DFT results

We ran r2SCAN+rVV10 on K4Ta2S11 (P-1) and found that its energy above hull (E_hull) is 0.0 meV/atom, its cohesive energy (E_coh) is 4.28 eV/atom, its D_calc is 3.26 g/cm3 and its formation energy per atom including spin-orbit coupling is -1.093 eV/atom.
We ran r2SCAN+rVV10 on CsBa2PaS5 (Immm) and found that its energy above hull (E_hull) is 1 meV/atom, its cohesive energy (E_coh) is 5.17 eV/atom, its D_calc is 4.49 g/cm3 and its formation energy per atom including spin-orbit coupling is -2.129 eV/atom.
We ran r2SCAN on Li3Mg(CO3)(PO4) (P21) and found that its energy above hull (E_hull) is 52 meV/atom, its cohesive energy (E_coh) is 5.26 eV/atom and its D_calc is 2.54 g/cm3.
When Tl2PdF8 (C2/m) is calculated with r2SCAN, the energy above hull (E_hull) is 30 meV/atom, the cohesive energy (E_coh) is 3.20 eV/atom, the D_calc is 7.06 g/cm3 and the formation energy per atom including spin-orbit coupling is -1.790 eV/atom.
We ran r2SCAN on Cs2KBO3 (C2) and found that its energy above hull (E_hull) is 18 meV/atom, its cohesive energy (E_coh) is 4.47 eV/atom and its D_calc is 4.08 g/cm3.
We ran r2SCAN+rVV10 on K3Ce3ThSe8 (R-3m) and found that its energy above hull (E_hull) is 24 meV/atom, its cohesive energy (E_coh) is 4.92 eV/atom, its D_calc is 4.68 g/cm3 and its formation energy per atom including spin-orbit coupling is -1.999 eV/atom.
We ran r2SCAN+rVV10 on Na3Ca3GaSb4 (P63mc) and found that its energy above hull (E_hull) is 0.0 meV/atom, its cohesive energy (E_coh) is 3.06 eV/atom, its D_calc is 3.81 g/cm3 and its formation energy per atom including spin-orbit coupling is -0.850 eV/atom.
When β-NH4LiSO4 (Pna21) is calculated with r2SCAN, the energy above hull (E_hull) is 0.0 meV/atom, the cohesive energy (E_coh) is 3.99 eV/atom and the D_calc is 1.92 g/cm3. Experimentally, it has a density of 1.896 g/cm³ (II, 298 K, X-ray).
When LaC2AtO6 (C2/c) is calculated with r2SCAN, the energy above hull (E_hull) is 43 meV/atom, the D_calc is 5.05 g/cm3 and the formation energy per atom including spin-orbit coupling is -1.917 eV/atom.
When Na2Zn2Si2O7 (Ama2) is calculated with r2SCAN, the energy above hull (E_hull) is 0.0 meV/atom, the cohesive energy (E_coh) is 5.05 eV/atom and the D_calc is 3.59 g/cm3.
When KTlAs2O7 (P1) is calculated with r2SCAN, the energy above hull (E_hull) is 0.0 meV/atom, the cohesive energy (E_coh) is 3.98 eV/atom, the D_calc is 4.85 g/cm3 and the formation energy per atom including spin-orbit coupling is -1.375 eV/atom.
We ran r2SCAN+U on Cu3(PO4)2 (R3) and found that its energy above hull (E_hull) is 90 meV/atom and its D_calc is 4.09 g/cm3.
When InSbS (Cm) is calculated with r2SCAN+rVV10, the energy above hull (E_hull) is 70 meV/atom, the cohesive energy (E_coh) is 3.26 eV/atom, the D_calc is 5.36 g/cm3 and the formation energy per atom including spin-orbit coupling is -0.419 eV/atom.
We ran r2SCAN+rVV10 on K9BiP4S16 (P21212) and found that its energy above hull (E_hull) is 0.0 meV/atom, its cohesive energy (E_coh) is 3.53 eV/atom, its D_calc is 2.57 g/cm3 and its formation energy per atom including spin-orbit coupling is -1.044 eV/atom.
We ran r2SCAN on LiBiCu2F8 (I422) and found that its energy above hull (E_hull) is 29 meV/atom, its cohesive energy (E_coh) is 3.84 eV/atom, its D_calc is 5.61 g/cm3 and its formation energy per atom including spin-orbit coupling is -2.236 eV/atom.
We ran r2SCAN+rVV10 on RbKSbF5 (Cmcm) and found that its energy above hull (E_hull) is 0.0 meV/atom, its cohesive energy (E_coh) is 4.00 eV/atom, its D_calc is 4.17 g/cm3 and its formation energy per atom including spin-orbit coupling is -2.868 eV/atom.
When CsCuIF (P3m1) is calculated with r2SCAN+rVV10, the energy above hull (E_hull) is 103 meV/atom, the cohesive energy (E_coh) is 3.35 eV/atom, the D_calc is 5.02 g/cm3 and the formation energy per atom including spin-orbit coupling is -1.527 eV/atom.
When MgV6O5F19 (P1) is calculated with r2SCAN+U+rVV10, the energy above hull (E_hull) is 48 meV/atom and the D_calc is 3.44 g/cm3.
We ran r2SCAN+rVV10 on BiCmCl6 (C2) and found that its energy above hull (E_hull) is 65 meV/atom, its cohesive energy (E_coh) is 3.69 eV/atom, its D_calc is 4.44 g/cm3, its total magnetization is 7 μB per formula unit and its formation energy per atom including spin-orbit coupling is -1.799 eV/atom.
We ran r2SCAN+rVV10 on C4H14B5NO11 (P-1) and found that its energy above hull (E_hull) is 78 meV/atom, its cohesive energy (E_coh) is 5.03 eV/atom and its D_calc is 1.66 g/cm3.
When C13H10CdFNO5 (P-1) is calculated with r2SCAN+rVV10, the energy above hull (E_hull) is 209 meV/atom, the cohesive energy (E_coh) is 5.13 eV/atom and the D_calc is 2.06 g/cm3.
When Na5AgSi2S7 (C2/c) is calculated with r2SCAN, the energy above hull (E_hull) is 0.0 meV/atom, the cohesive energy (E_coh) is 3.67 eV/atom and the D_calc is 2.57 g/cm3.
We ran r2SCAN on Na5CuO2S (P4/mmm) and found that its energy above hull (E_hull) is 0.0 meV/atom, its cohesive energy (E_coh) is 3.26 eV/atom and its D_calc is 2.44 g/cm3.
We ran r2SCAN+rVV10 on CsRbIn2I8 (R-3) and found that its energy above hull (E_hull) is 18 meV/atom, its cohesive energy (E_coh) is 2.56 eV/atom, its D_calc is 4.24 g/cm3 and its formation energy per atom including spin-orbit coupling is -1.009 eV/atom.